The (311) surface of MnIr2 (space group Cmmm) (slab: large) was studied in DFT-r2SCAN, where its meta-GGA (r2SCAN) adsorption energy for *O equals -0.30 eV, its energy of adsorption of CO (r²SCAN meta-GGA) equals -2.24 eV and its ΔE(O*) − ΔE(CO*) computed with r2SCAN equals 1.945 eV.